In2AlN2As(100) surface (space group Imm2, No. 44), 7.3-Å-thick slab by PBEsol → CBM depth below vacuum 4.46 eV
SrCuSbOSe2(10-1) surface (space group P2_1/m, No. 11), Cu termination above Se, from the bulk band edges by r2SCAN → CBM depth below vacuum 3.33 eV
Sr2P2S6 (space group P21/c), (011) surface, ending in SrS over 2 S, from the bulk band edges by r2SCAN → CBM depth below vacuum 2.18 eV
Sr3GaP3(201) surface (space group Cmce, No. 64), Sr termination above P, P, Sr and Ga, from the bulk band edges by r2SCAN+rVV10 → CBM depth below vacuum 2.98 eV
lithium dihydrogen phosphite(210) surface (space group Pna2_1, No. 33), LiH3O2 termination above O, from the bulk band edges by HSE06 → CBM depth below vacuum -0.32 eV
MgRuO4 (space group P2/c), (001) surface, 5.0 Å film by HSE06 → CBM depth below vacuum 5.57 eV
Al2AsSb(11-20) surface (space group P3m1, No. 156), 6.3-Å-thick slab by PBEsol → CBM depth below vacuum 4.56 eV
Ca3Mn2O6(101) surface (space group I4/mmm, No. 139), MnO termination above O, from the bulk band edges by HSE06 → CBM depth below vacuum 2.10 eV
AgAl5S8(110) surface (space group F-43m, No. 216), S (out of AlS2) termination above AlS (out of AlS2) and AgAl3S4, from the bulk band edges by HSE06 → CBM depth below vacuum 3.85 eV
CdZnTe2 (space group Cm), (30-1) surface, ending in ZnTe (out of CdZnTe2) over CdZnTe2, from the bulk band edges by r2SCAN+rVV10 → CBM depth below vacuum 4.06 eV
Ge2O3F2(110) surface (space group P-1, No. 2), O termination above F (out of GeF), a half-occupied layer of F, Ge (out of GeF), Ge, O and O, from the bulk band edges by HSE06 → CBM depth below vacuum 5.74 eV
CeB2O4Cl(001) surface (space group P-1, No. 2), Cl termination above Ce, from the bulk band edges by r2SCAN+U → CBM depth below vacuum 4.39 eV
Ag2GaBS4(101) surface (space group I-4, No. 82), Ag termination above S, from the bulk band edges by r2SCAN → CBM depth below vacuum 3.42 eV
Mo4Se7S (space group R3m, No. 160), two-dimensional (2D) nanosheet, layer number N = 1 by LDA (remark: doubtful) → CBM depth below vacuum 3.87 eV
La3SbO3 (space group C2/m), (010) surface, ending in La3SbO3 over La3SbO3, from the bulk band edges by HSE06 → CBM depth below vacuum 1.41 eV
bismuth tantalate(01-1) surface (space group P-1, No. 2), O termination above O and TaO, from the bulk band edges by r2SCAN → CBM depth below vacuum 4.68 eV
indium(I) sulfide(10-10) surface (space group P31m, No. 157), 11.4-Å-thick slab by HSE06 → CBM depth below vacuum 4.01 eV
NiS6F2(111) surface (space group C2/m, No. 12), F (out of SF) termination above Ni, F (out of SF) and S, from the bulk band edges by r2SCAN+rVV10 → CBM depth below vacuum 4.94 eV
Ca3Ge2P4(10-1) surface (space group P2_1/c, No. 14), Ge termination above GeP, from the bulk band edges by r2SCAN → CBM depth below vacuum 3.22 eV
SrSnS2 (space group P21/c), (010) surface, ending in SrSnS over S, from the bulk band edges by r2SCAN+rVV10 → CBM depth below vacuum 2.35 eV
In2O(PO4) (space group P-1, No. 2), (001) surface, O termination above In and In, from the bulk band edges by HSE06 → CBM depth below vacuum 2.79 eV
LuCuS2(10-12) surface (space group P3m1, No. 156), S termination above Lu, from the bulk band edges by r2SCAN → CBM depth below vacuum 3.31 eV
wolframite-type magnesium molybdate(001) surface (space group P2/c, No. 13), O termination above O, from the bulk band edges by r2SCAN → CBM depth below vacuum 5.37 eV
BaTeO3 (space group P21/m), (010) surface, ending in O over BaTeO, from the bulk band edges by HSE06 → CBM depth below vacuum 2.61 eV
strontium orthoborate(0001) surface (space group R-3c, No. 167), BO3 termination above 3 Sr, from the bulk band edges by r2SCAN → CBM depth below vacuum -0.14 eV
Cu2In2Te3S(001) surface (space group C2, No. 5), a half-occupied layer of Te termination above Cu, from the bulk band edges by HSE06 → CBM depth below vacuum 4.44 eV
TiRhAs, thin (110)-oriented layer, thickness t ≈ 8 Å (ordered-cell indices), P substitution at the outermost As sites by HSE06 → CBM depth below vacuum 3.61 eV
C16H36Ag2N4O5(20-1) surface (space group C2, No. 5), H termination above H and CH5N, from the bulk band edges by r2SCAN+rVV10 → CBM depth below vacuum 0.50 eV
Ag2SnGeS4(120) surface (space group Pmn2_1, No. 31), Sn termination above AgS2 and S, from the bulk band edges by HSE06 → CBM depth below vacuum 3.55 eV
Ca2LuSbO6(11-20) surface (space group R-3, No. 148), 11.4-Å-thick slab by optPBE-vdW → CBM depth below vacuum 3.53 eV
Ba4Nb2O9(01-12) surface (space group P-3m1, No. 164), a half-occupied layer of O termination above Nb, from the bulk band edges by r2SCAN → CBM depth below vacuum 1.53 eV
YAl3Cl12(10-12) surface (space group P3_112, No. 151), Cl termination above Cl and 2 Cl, from the bulk band edges by HSE06 → CBM depth below vacuum 3.30 eV